Simulation summary

OFR2 run on hexagonal YTe [P-6m2] finished: cell volume V = 57.26 Å³, number of formula units Z = 1
PBEsol run on Zn2PI [R3m] finished: unit cell volume (hexagonal axes) = 301.3 Å³, number of formula units Z = 3
LDA run on trigonal Ta5ZrC4 [P3m1] finished: cell volume = 131.6 Å³, number of formula units Z = 1
r2SCAN run on Mo4Cr4Mn4Si23 [C2] finished: unit cell volume (70 atoms) = 859.6 Å³
PBEsol run on tetragonal HgRuBa2N [P4/mmm] finished: unit cell volume (Z = 1) = 123.8 Å³
PET-OMat-S+D3(BJ) (machine-learned potential) run on TiO2-II [Pbcn] finished: cell volume = 123.8 Å³, number of formula units Z = 4
r2SCAN+rVV10 run on orthorhombic Ce2Cs2Te5 [Cmce] finished: unit cell volume = 1368 Å³, number of formula units Z = 4
r2SCAN run on CaPtP [Pmc21] finished: cell volume = 236.8 Å³, number of formula units Z = 4
r2SCAN run on orthorhombic Ir2MgPr2 [Immm] finished: unit cell volume (Z = 2) = 227.9 Å³
HSE06+D3 run on trigonal Al3Ga5Se7S [P3m1] finished: cell volume V = 396.1 Å³, number of formula units Z = 1, volume per atom = 24.76 Å³
r2SCAN+rVV10 run on CsBa3PbBi [Pmc21] finished: volume of the unit cell = 552.7 Å³, number of formula units Z = 2
PBEsol run on hexagonal PbTi3 [P63/mmc] finished: unit cell volume = 143.2 Å³, number of atoms in the cell = 8
PET-OMAD-S (machine-learned potential) run on chalcopyrite AlCuS2 [I-42d] finished: volume of the conventional unit cell (Z = 4) = 288.8 Å³
r2SCAN+rVV10 run on monoclinic ZnK2I4 [P21] finished: unit-cell volume (14 atoms) = 557.6 Å³
r2SCAN+rVV10 run on rhombohedral Ta3InS6 [R32] finished: unit cell volume (hexagonal axes) = 662.1 Å³, number of formula units Z = 3
PBEsol run on L12 Co3Ti finished: cell volume (4 atoms) = 44.95 Å³